Calculated properties

DFT-r2SCAN gives ScTiCoNiAs2 (R3m) a bulk modulus of 149 GPa.

DFT-r2SCAN predicts that Ni3Cu (P6_3/mmc) has a bulk modulus of 205 GPa.

Experimentally, CdSe (P63mc) has a bulk modulus of 53 GPa. r2SCAN+rVV10 gives CdSe (R3m) a bulk modulus of 54 GPa.

DFT-r2SCAN gives Y8AgGe5 (I-4) a bulk modulus of 70 GPa.

DFT-r2SCAN predicts that Hf4N5 (I4/m) has a bulk modulus of 228 GPa.

DFT-r2SCAN gives Nb8W2Mo (C2/m) a bulk modulus of 203 GPa.

DFT-r2SCAN gives ScIn3S6 (R3) a bulk modulus of 84 GPa.

DFT-PBEsol predicts that Cu7Ge (Fm-3m) has a bulk modulus of 159 GPa.

r2SCAN+rVV10 predicts that CsAlBi4 (Pnma) has a bulk modulus of 23 GPa.

r2SCAN+rVV10 predicts that Mg3ZnS4 (P-43m) has a bulk modulus of 65 GPa.

DFT-r2SCAN predicts that Li2HgSnTe4 (I-42m) has a bulk modulus of 27 GPa.

DFT-r2SCAN gives La2Pt4AlSi3 (P-4m2) a bulk modulus of 148 GPa.